Computed values

Crystal & Space group & Case & Functional & Remark & Result \\
\hline
chalcocyanite (CuSO$_{4}$) & - & - & r2SCAN meta-GGA & - & mean phonon frequency (Cu) 188 cm-1; mean phonon frequency (S) 678 cm-1; mean phonon frequency (O) 518 cm-1 \\
tetragonal Li$_{6}$FeCl$_{8}$ & I4/mmm, no. 139 & - & HSE06 hybrid DFT & - & electronic permittivity 2.90; refractive index 1.70; birefringence 0.003; reflectance below the gap 0.067; electronic polarisability 24.9 Å³ per formula unit \\
AlInP$_{2}$(100) (P-4m2) [zincblende (110)]/Si(110) (Fd-3m) heterostructure, fit 3 & - & - & r2SCAN+rVV10 & not checked against measurements & valence offset (film less substrate) -0.53 eV; conduction offset (film less substrate) 0.53 eV \\
orthorhombic Ti$_{2}$VAu & Ama2, no. 40 & - & r2SCAN meta-GGA & - & field gradient Vzz (V) 3.96 ×10²¹ V/m²; field gradient's asymmetry (V) 0.08; quadrupole coupling size (V) 4.98 MHz; highest NQR line (V) 1.07 MHz \\
monoclinic GaSnS$_{3}$ & P2$_{1}$, no. 4 & - & r2SCAN+rVV10 & - & nearest neighbours (Ga–S) 2.25 Å; nearest neighbours (Sn–S) 2.61 Å \\
SnPt2SSe5 & P3m1 & +3% biaxial strain in the (0001) plane & r2SCAN+D3(BJ) & - & density of states within about 0.2 eV of the Fermi level 0.122 states/eV per atom; energy relative to the unstrained cell 19.14 meV/atom; mean in-plane stress, positive in tension 4.540 GPa \\
Hf2NbC3 & P-3m1 & - & r2SCAN with the coupling to phonons & - & Sommerfeld coefficient γ in r2SCAN 5.42 mJ/(mol K²) \\
orthorhombic GeS$_{2}$ & Fdd2, no. 43 & at T = 600 K & r2SCAN+rVV10 & - & median speed (heat carriers along the worst direction) 1.0 km/s; median lifetime (heat carriers along the worst direction) 2.0 ps \\
BiO2 & C2/c & - & DFT (PBEsol) & without LO-TO splitting & top optical phonon 633 cm-1 \\
tetragonal Pt$_{2}$Si & I4/mmm, no. 139 & +1.2% biaxial strain parallel to (100) & DFT (PBEsol) & - & density of states within about 0.2 eV of the Fermi level 0.245 states/eV per atom; mean Fermi velocity 10.79 10⁵ m/s; energy relative to the unstrained cell 3.341 meV/atom; mean in-plane stress, positive in tension 2.781 GPa \\
orthorhombic Y$_{4}$SeS$_{5}$ & Immm, no. 71 & - & r2SCAN+rVV10 & - & elastic constant (C44) 22.9 GPa; elastic constant (C55) 32.9 GPa; elastic constant (C66) 54.3 GPa \\
SrRu2P2 & I4/mmm & - & r2SCAN meta-GGA & - & interband ε2 (3 eV) 12; interband ε2 (5 eV) 7.9 \\